Computed values

Within r2SCAN+U, calcite-type FeBO3 (#167) is found to have a mean voltage with Li down to 1.5 V of 2.14 V, a capacity for Li down to 1.5 V of 701 mAh/g, a change of volume with Li down to 1.5 V of 60 % and a share of the capacity that fully reducing Fe could supply of 100 %.